the Si3Ge(112) [diamond structure (110)]/BeTe(110) interface was studied in r²SCAN+rVV10, where its work of separation equals 1.78 J/m², its shortest distance across equals 2.23 Å and its interface dipole equals 0.558 eV. Within HSE06, Ruddlesden–Popper Pb2Cs3Br7 is found to have a calculated band gap of 2.59 eV. InMnBa2Se5 (Cmc21, no. 36) was studied in r²SCAN+rVV10, where its elastic constant (C11) equals 68.7 GPa, its elastic constant (C12) equals 35.3 GPa, its elastic constant (C13) equals 30.8 GPa, its elastic constant (C22) equals 44.2 GPa, its elastic constant (C23) equals 35.8 GPa and its elastic constant (C33) equals 51.9 GPa. Within r²SCAN+rVV10, tetraphosphorus trisulfide diiodide (P-1, no. 2) is found to have an energy above hull of 0.0 meV/atom, a cohesive energy of 3.08 eV/atom, a density of 3.02 g/cm³ and a formation energy with spin-orbit coupling of -0.150 eV/atom. Within r²SCAN+rVV10, CeYBr3 (C2/m) is found to have a magnetic moment of 0.00 μB/atom. Within r²SCAN, Ir2GeAs (Pmc21) is found to have a quadrupole coupling size (As) of 73.7 MHz and a highest NQR line (As) of 41.9 MHz. Within GGA-PBEsol, ordered Hg0.75Zn0.25Se0.5Te0.5 (R3m, no. 160) is found to have a volume of 30.1 Å³/atom. Mo2Zn3N4 (P-3m1, no. 164) was studied in r²SCAN, where its volume equals 10.6 Å³/atom.